PBEsol run on cubic K2SiH6 (Fm-3m) (remark: doubtful) finished: direction-averaged CLTE at room temperature = 41.03 ×10⁻⁶ K⁻¹, Grüneisen parameter at room temperature = 1.643, heat capacity C_p at room temperature = 111.96 J/(mol K), S_298.15 = 126.27 J/(mol K)
r2SCAN run on Sr₂Mg₁₇ (P6₃/mmc) finished: heat capacity C_v at 50 K = 125 J/(mol K), heat capacity C_v at 100 K = 298 J/(mol K), heat capacity C_v at 200 K = 416 J/(mol K), heat capacity C_v at 298 K = 446 J/(mol K), heat capacity C_v at 600 K = 467 J/(mol K), heat capacity C_v at 1000 K = 471 J/(mol K)
PET-MAD, harmonic, at constant volume, on a structure that the potential relaxed and DFT didn't run on ZnGa₂SiO₆ (P2/m) finished: harmonic vibrational heat capacity at T = 298 K using a machine-learning force field (MLFF) = 176 J/(mol K)
r²SCAN+rVV10 run on BiAs2S4 (P1) finished: phonon contribution to the entropy (T = 50 K) = 42.0 J/(mol K), phonon contribution to the entropy (T = 100 K) = 98.0 J/(mol K), phonon contribution to the entropy (T = 200 K) = 187.6 J/(mol K), phonon contribution to the entropy (T = 298 K) = 249.2 J/(mol K), phonon contribution to the entropy (T = 600 K) = 366.1 J/(mol K), phonon contribution to the entropy (T = 1000 K) = 454.3 J/(mol K)
r2SCAN run on Ag3ZnAl6 (P-3m1) finished: energy above the ground-state hull = 39 meV/atom, atomization energy per atom = 3.15 eV/atom, DOS at E_F = 0.27 per eV per atom, γ_band = 6.3 mJ/(mol K²), density = 5.65 g/cm³
PBEsol+DMFT run on D022 VPt3 (I4/mmm), +1.5% biaxial strain in the (100) plane finished: γ = 17.472 mJ/(mol K²)
PBEsol+DMFT run on V2CrS4Se2 (P3m1), +2.25% biaxial strain in the (0001) plane, other dimensions held finished: γ = 29.268 mJ/(mol K²)
r2SCAN run on BaInGa (P-6m2) finished: energy above the ground-state hull = 47 meV/atom, atomization energy per atom = 2.99 eV/atom, DOS at E_F = 0.52 per eV per atom, γ_band = 3.72 mJ/(mol K²), density = 5.45 g/cm³